Calculated properties

r2SCAN+rVV10 predicts that a NbAs(101) [I4_1md]/HgCdTe2(001) [P-4m2] [zincblende (100)] stack has a shortest distance across the interface of 2.59 Å and an interface dipole (ID) of -0.13 eV.

DFT-r2SCAN gives Zr3MgC (#63) a single-crystal elastic constant C44 of 75.3 GPa, a single-crystal elastic constant C55 of 65.7 GPa and a single-crystal elastic constant C66 of 36.1 GPa.

DFT-r2SCAN gives PrBi2O4Br (P4/mmm) (remark: 4f levels left out) an energy above the hull (EAH) of 0.0 meV atom⁻¹, a mass density of 7.94 g/cm3 and a DFT+SOC formation energy of -1.997 eV per atom.

r2SCAN+rVV10 predicts that Rb2ZnGeSe4 (I-42m) (at 600 K) has a median group velocity vg of the heat carriers in the most thermally resistive direction of 1.2 km/s and a τ_median of heat carriers along the axis of smallest κ of 4.2 ps.

HSE06+SOC gives CB electrons in HgAg2SiS4 (#121) a maximum power factor per unit relaxation time (PF/τ) at room temperature of 1.9 ×10¹⁰ W/(m K² s), a maximum power factor per unit relaxation time (PF/τ) at 600 K of 6.4 ×10¹⁰ W/(m K² s) and a maximum power factor per unit relaxation time (PF/τ) at 900 K of 16 ×10¹⁰ W/(m K² s).

PET-OMat-S (machine-learned potential) predicts that Ti2HfSi3 (#15) has a ΘD (elastic) of 491.7 K.

DFT-r2SCAN gives InMoO4F (C2/m) an electron band mass of 3.30 m0.

r2SCAN+rVV10 predicts that C18H28N4O8 (P-1) has a mean Bader effective charge QB of C of 0.59 e, a mean Bader effective charge QB of H of 0.18 e, a mean Bader effective charge QB of O of -1.27 e and a mean Bader effective charge QB of N of -1.36 e.

DFT-PBEsol predicts that tungsten diphosphide (#12) (uniaxial [100] strain of -1.5%) has a min. optical phonon freq. at Γ (imag. as negative) of 139.4 cm^-1.

DFT-r2SCAN predicts that Mn2BaO4 (#57) has a mass density of 5.58 g/cm3, a signed distance to the hull of all other phases (positive above) of 66 meV atom⁻¹ and an energy of cohesion of 5.20 eV per atom.

DFT-r2SCAN predicts that Ti2PdC (R3m) has a main component Vzz of the EFG tensor at Pd of 13.8 ×10²¹ V/m², a Pd-site field-gradient asymmetry parameter of 0.00, a magnitude of the Pd quadrupole coupling constant of 220 MHz, a highest Pd NQR frequency of 66.0 MHz, a main component Vzz of the EFG tensor at C of 0.34 ×10²¹ V/m² and a C-site field-gradient asymmetry parameter of 0.00.

r2SCAN with HSE06 band edges gives C on N's site in Ba4MgSi2N6 (Fddd) (site 16f at 0.12 0.51 0.12) an unpaired electron count at charge +1 of 0.00, an unpaired electron count at charge 0 of 1 and an unpaired electron count at charge -1 of 0.00.

DFT-r2SCAN gives Ti3VN5 (Cm) a ΔEf of -1.57 eV per atom.

r2SCAN+rVV10 predicts that amorphous 65.6SnO2–16.9GeO2–5.8In2O3–11.6ZnO (mol%) (remark: a learned potential made the glass) has a ρ of 6.175 g/cm3, an elastic modulus of 114.544 GPa, a mean cation coordination number of 5.488, an average bond length of 2.035 Å and a ΔE_form of -1.734 eV per atom.

r2SCAN+rVV10 shifted to the HSE06 gap predicts that SmSI (#166) has a long-wavelength index of refraction of 2.25, an ion-clamped dielectric constant of 5.07, a n at 589 nm of 2.36, a zero-frequency electronic birefringence Δn(0) of 0.051, a Δn at 589 nm of 0.063 and a νd of 16.

DFT-r2SCAN gives InAu4Sc2Y (#166) an yttrium 4d density of states at the Fermi energy per eV per yttrium atom of 0.76, a scandium 3d density of states at the Fermi energy per eV per scandium atom of 0.74, a gold 5d density of states at the Fermi energy per eV per gold atom of 0.075, an indium 5s density of states at the Fermi energy per eV per indium atom of 0.027 and an indium 5p density of states at the Fermi energy per eV per indium atom of 0.22.

DFT-r2SCAN gives the (1 1 2) face of GaZn3O4 (#121) a surface energy per unit area of 0.60 J m⁻².

DFT-r2SCAN gives K6B2Sb2AsP (P1) a ⟨dNN⟩ for Sb of 2.104 Å.

DFT-PBEsol predicts that platinum substituting for nickel in trinickel silicide (#221) (site fraction 1/24) has a substitution energy of 0.20 eV.

DFT-r2SCAN gives BiSmCaSrO6 (#2) a ΔEf of -2.61 eV per atom.

DFT-HSE06 gives cesium hexafluoroosmate(IV) (#139) a calculated Eg^dir of 2.35 eV.

r2SCAN with HSE06 band edges gives europium substituting for calcium in Hf4CaSr3O12 (#6) (remark: Its formation energy is below zero at every Fermi level, so either the crystal takes up this defect in bulk, or a competing phase that would limit it isn't listed) an emission FWHM at room temperature for hole capture in charge state 0 of 0.57 eV.

PET-OMat-S (machine-learned potential) predicts that Al3Au2In2Sb7 (#160) (remark: without LO-TO splitting) has a highest phonon wavenumber at q = 0 (without LO–TO splitting) of 311 cm^-1.

DFT-r2SCAN predicts that ZnCu2GeTe2S2 (#42) (absolute temperature 300 K) has a lattice thermal conductivity along the a axis of 6.1 W/(m K), a lattice thermal conductivity along [010] of 6.5 W/(m K) and a phonon thermal conductivity parallel to c of 4.7 W/(m K).